First-principles data

## CaGaSi in Pmmm
PBEsol results
volume of the conventional unit cell (Z = 2): 125.1 Å³

## BaGeN2 in C2/c
r2SCAN results
cell volume (Z = 4): 297.6 Å³
volume per atom: 18.60 Å³

## Sn$_2$CuLiCl$_6$ in R3
r2SCAN+rVV10 results
unit cell volume (hexagonal axes): 731.4 Å³
number of atoms in the cell: 30

## ScW5 in C2/m
r2SCAN results
volume of the conventional unit cell: 197.5 Å³
number of formula units Z: 2

## GaAlN$_2$ in Cm
PBEsol results
unit cell volume (16 atoms): 174.7 Å³

## demicheleite-(Br) (BiSBr) in Pnma
PET-MAD-S 1.6+D3(BJ) (machine-learned potential) results
unit cell volume: 329.9 Å³
number of formula units Z: 4

## SnPbZnMgTe$_4$ in P2/m
r2SCAN results
volume of the conventional unit cell (8 atoms): 233.4 Å³

## ZrGaCsBr$_6$ in P$\bar{3}$1c
r2SCAN+rVV10 results
cell volume (18 atoms): 725.2 Å³

## CoFeMn in I4mm
MEAM (force field) results
unit cell volume: 69.93 Å³
number of atoms in the cell: 6
volume per atom: 11.65 Å³

## Tl2Ga2S3Te in Pm
r2SCAN results
cell volume V: 207.5 Å³
number of formula units Z: 1

## Pb9O4Br10 in P4/n
r2SCAN+rVV10 results
volume of the unit cell: 1249 Å³
number of atoms in the cell: 46

## Pt2GeSi in Pmma
PET-OMat-S (machine-learned potential) results
unit-cell volume (8 atoms): 126.0 Å³

## D022 Al$_3$Ti in I4/mmm
PBEsol results
cell volume (Z = 2): 124.6 Å³

## Ni$_2$LuO$_4$ in Fd$\bar{3}$m
r2SCAN results
volume of the unit cell: 626.6 Å³
number of formula units Z: 8

## AlGaCu$_2$S$_4$ in I$\bar{4}$
PET-OMat-S (machine-learned potential) results
conventional cell volume: 302.5 Å³
number of formula units Z: 2

## BiSc$_2$O$_2$ in I4/mmm
r2SCAN-L results
volume of the unit cell (Z = 2): 171.4 Å³

## PbCuCmSe3 in Cmcm
r2SCAN+rVV10 results
cell volume (24 atoms): 588.5 Å³
volume per atom: 24.52 Å³

## VMnF$_5$ in C2/m
r2SCAN+U results
unit cell volume (14 atoms): 190.1 Å³

## MgLu2GeO6 in R-3
PBEsol results
volume of the unit cell (hexagonal axes): 327.1 Å³
number of formula units Z: 3
volume per atom: 10.90 Å³

## PtMgLi in F$\bar{4}$3m
r2SCAN results
unit-cell volume: 224.2 Å³
number of atoms in the cell: 12
volume per atom: 18.68 Å³

## Bi$_2$Cs$_3$I$_6$Cl$_3$ in P$\bar{3}$m1
PBE results
unit-cell volume: 635.6 Å³
number of formula units Z: 1

## Zn$_3$Np in Pm$\bar{3}$m
LDA results
remark: not the ground state
cell volume V: 71.45 Å³
number of formula units Z: 1

## Bi$_3$KO$_6$ in R3
r2SCANh results
volume of the conventional unit cell (hexagonal axes): 504.3 Å³
number of formula units Z: 3
volume per atom: 16.81 Å³

## Ge$_2$Mo$_3$C$_3$Sn$_2$ in P3m1
rev-vdW-DF2 results
volume of the conventional unit cell (10 atoms): 176.2 Å³
volume per atom: 17.62 Å³

## BiLiSr in P6$_3$/mmc
B1WC results
conventional cell volume: 171.4 Å³
number of formula units Z: 2
volume per atom: 28.56 Å³

## Ag2CdSnTeS2Se in Cm
SOGGA results
unit cell volume (Z = 2): 420.4 Å³
volume per atom: 26.28 Å³

## wurtz-kesterite ZnLi$_2$GeSe$_4$
optB88-vdW results
conventional cell volume: 382.4 Å³
number of atoms in the cell: 16

## SrPd2As2 in I4/mmm
LDA results
unit cell volume: 189.5 Å³
number of atoms in the cell: 10
volume per atom: 18.95 Å³

## ZnInNb$_4$C$_2$ in P$\bar{6}$m2
PBEsol results
unit cell volume (8 atoms): 119.0 Å³
volume per atom: 14.87 Å³

## BiAuMg in P6$_3$/mmc
PET-OMAD-S (machine-learned potential) results
volume of the unit cell: 133.7 Å³
number of formula units Z: 2

## NiK$_2$F$_4$ in I4/mmm
r2SCAN+U results
unit cell volume (14 atoms): 209.7 Å³

## Cu3Fe in Fm-3m
r2SCAN results
unit cell volume (Z = 4): 188.0 Å³